Computed values

## niningerite (magnesium sulfide)
r2SCAN, at 300 K with vibrations results
volume of the conventional unit cell (Z = 4): 143.4 Å³

## Hf4TaW3Si4 (space group I-42m)
PET-OMat-S (machine-learned potential) results
unit cell volume (Z = 2): 414.4 Å³

## cubic intermetallic TiPt2Al (space group Fm-3m, no. 225)
HSE06 results
cell volume (16 atoms): 242.2 Å³
volume per atom: 15.13 Å³

## rhombohedral intermetallic Y3Rh4Zn (space group R-3m, no. 166)
r2SCAN results
unit cell volume (hexagonal axes): 436.3 Å³
number of atoms in the cell: 24
volume per atom: 18.18 Å³

## monoclinic sodium cerium bismuth selenide Na2CeBiSe4 (space group P2/m, no. 10)
r2SCAN+rVV10 results
unit cell volume (8 atoms): 215.2 Å³

## monoclinic lithium yttrium iron telluride Li3Y2Fe5Te10 (space group C2/m, no. 12)
r2SCAN results
unit cell volume: 1002 Å³
number of formula units Z: 2
volume per atom: 25.04 Å³

## tetragonal intermetallic Mg2Y (space group I4/mmm, no. 139)
PBEsol results
unit cell volume (Z = 2): 151.8 Å³

## orthorhombic magnesium zinc oxide MgZnO2 (space group Pmmn, no. 59)
PBEsol results
unit cell volume (8 atoms): 76.37 Å³

## Mg2ZnO3 (space group Immm)
rigid-ion Morse (force field) results
unit cell volume: 112.4 Å³
number of atoms in the cell: 12
volume per atom: 9.367 Å³

## monoclinic Ag2Al2SeS3 (space group C2, no. 5)
SevenNet-0+D3(BJ) (machine-learned potential) results
conventional cell volume: 346.3 Å³
number of formula units Z: 2
volume per atom: 21.65 Å³

## orthorhombic BAl2N3 (space group Immm, no. 71)
PBEsol results
cell volume: 88.60 Å³
number of formula units Z: 2

## monoclinic zinc metastannate (ZnSnO3) (space group C2/m, no. 12)
PBE results
unit-cell volume: 284.7 Å³
number of atoms in the cell: 20